Computed values

r²SCAN run on CaTaNbO6 in P-31c finished: ΔE_hull = 47 meV atom⁻¹, cohesion energy = 6.89 eV/atom, density ρ = 5.70 g/cm^3, formation energy per atom including spin-orbit coupling = -3.161 eV/atom
r²SCAN run on Na₃Eu(CO₃)₃ in Ama2, #40 finished: ΔE_hull = 0.0 meV atom⁻¹, cohesion energy = 5.41 eV/atom, density ρ = 3.41 g/cm^3
r²SCAN run on Na2BeGeS4 in I-4 finished: ΔE_hull = 18 meV atom⁻¹, cohesion energy = 3.74 eV/atom, density ρ = 2.56 g/cm^3
r2SCAN+rVV10 run on RhSbS3 in P21/m finished: ΔE_hull = 100 meV atom⁻¹, cohesion energy = 3.98 eV/atom, density ρ = 5.17 g/cm^3, formation energy per atom including spin-orbit coupling = -0.403 eV/atom
r2SCAN+rVV10 run on C₆H₉GdO₉ in P2₁, #4 finished: ΔE_hull = 134 meV atom⁻¹, cohesion energy = 5.01 eV/atom, density ρ = 2.70 g/cm^3
r2SCAN+U run on MgMn₂(BO₃)₂ in R-3, #148 finished: ΔE_hull = 8 meV atom⁻¹, density ρ = 3.88 g/cm^3
r²SCAN run on Yb2CuGe4O12 in P-1 finished: ΔE_hull = 46 meV atom⁻¹, cohesion energy = 5.19 eV/atom, density ρ = 6.04 g/cm^3, formation energy per atom including spin-orbit coupling = -2.167 eV/atom
r²SCAN run on Ba₆Nb₂O₁₁ in P1, #1 finished: ΔE_hull = 0.0 meV atom⁻¹, cohesion energy = 6.05 eV/atom, density ρ = 5.86 g/cm^3; vs lab value: Ba6Nb2O11 (phase not stated): density = 5.98 g/cm³
r²SCAN run on RbAuF6 in R-3 finished: ΔE_hull = 0.0 meV atom⁻¹, cohesion energy = 2.89 eV/atom, density ρ = 5.19 g/cm^3, formation energy per atom including spin-orbit coupling = -1.741 eV/atom
r2SCAN+rVV10 run on InNbF₅ in Imma, #74 finished: ΔE_hull = 88 meV atom⁻¹, cohesion energy = 4.81 eV/atom, density ρ = 4.01 g/cm^3
r²SCAN run on CeCuTeS in P21/c finished: ΔE_hull = 0.0 meV atom⁻¹, cohesion energy = 4.71 eV/atom, density ρ = 6.50 g/cm^3, formation energy per atom including spin-orbit coupling = -1.429 eV/atom
r²SCAN run on Na2LaNpS4 in P2/m finished: ΔE_hull = 1 meV atom⁻¹, cohesion energy = 4.81 eV/atom, density ρ = 4.59 g/cm^3, formation energy per atom including spin-orbit coupling = -2.004 eV/atom